First-principles data

Formula & Symmetry & Functional & Result \\
\hline
NiPdSi & P4/nmm & DFT-PBEsol & unit-cell volume 74.54 Å³; number of formula units Z 2 \\
yttrium oxide YO$_2$ & P$\bar{1}$ & DFT (r2SCAN) & unit cell volume (9 atoms) 121.6 Å³ \\
intermetallic Eu$_2$Ru$_2$Al & Cmce & PBE+U & cell volume (20 atoms) 457.0 Å³ \\
CsSnI2Br perovskite & P4/mmm & PET-OMat-S (machine-learned potential) & volume of the unit cell (Z = 1) 234.7 Å³ \\
SnGe2Si5 & Cm & PET-OMAD-S (machine-learned potential) & cell volume 354.8 Å³; number of formula units Z 2 \\
Sb2Se3 & C2/m & PBE+D3(BJ) & cell volume (20 atoms) 522.0 Å³ \\
Eu$_2$PI & R$\bar{3}$m & r²SCAN+rVV10 & cell volume (hexagonal axes) 372.0 Å³; number of atoms in the cell 12 \\
lead magnesium sulfide Pb$_3$MgS$_4$ & Amm2 & MACE-MPA-0 (machine-learned potential) & volume of the unit cell 423.9 Å³; number of formula units Z 2 \\
molybdenum phosphide MoP & P6$_3$/mmc & PET-OMat-S (machine-learned potential) & cell volume V 58.10 Å³; number of formula units Z 2 \\
zinc ruthenium oxide ZnRu$_2$O$_5$ & Cc & DFT (r2SCAN) & conventional cell volume 342.7 Å³; number of atoms in the cell 32; volume per atom 10.71 Å³ \\
InAlGa₂O₆ & Cm, No. 8 & DFT (r2SCAN) & cell volume 220.8 Å³; number of formula units Z 2 \\
Na$_4$PdGeO$_6$ & C2 & DFT (r2SCAN) & unit cell volume (24 atoms) 257.3 Å³ \\
Ra₂HgSeO₆ & Fm3̄m, No. 225 & HISS+SOC & unit cell volume (40 atoms) 570.2 Å³ \\
Ba₆AuInN₂ & P6̄m2, No. 187 & DFT (r2SCAN) & unit cell volume 343.5 Å³; number of formula units Z 1 \\
Ru4PbSi3 & R3 & DFT-PBE & volume of the conventional unit cell (hexagonal axes) 358.2 Å³; number of formula units Z 3 \\
Na$_5$Cl$_3$I$_2$ & C2/m & PW91 & cell volume V 561.8 Å³; number of formula units Z 2; volume per atom 28.09 Å³ \\
intermetallic Ru$_2$MnGa & P4/mmm & DFT (r2SCAN) & cell volume V (4 atoms) 53.52 Å³ \\
nickel chloride NiCl$_2$ & P$\bar{3}$m1 & rev-vdW-DF2 & volume of the conventional unit cell (Z = 1) 58.02 Å³ \\
NaTl3OBr2 & Imm2 & rev-vdW-DF2 & volume of the conventional unit cell (Z = 2) 428.5 Å³ \\
intermetallic Cs$_3$Rb$_2$AuBi$_2$ & R$\bar{3}$m & DFT (r2SCAN) & conventional cell volume (hexagonal axes, 24 atoms) 1090 Å³ \\
Li2WO4 & R-3 & DFT (r2SCAN) & unit cell volume (hexagonal axes) 1700 Å³; number of formula units Z 18; volume per atom 13.50 Å³ \\
BaRuGeO & P4/nmm & r²SCAN+rVV10 & volume of the unit cell 151.8 Å³; number of formula units Z 2 \\
calcium chromium fluoride CaCrF$_7$ & Imma & r²SCAN+U & unit cell volume (36 atoms) 595.4 Å³; volume per atom 16.54 Å³ \\
lanthanum platinum germanide LaPtGe & I4$_1$md & DFT-PBE & unit cell volume 280.2 Å³; number of atoms in the cell 12 \\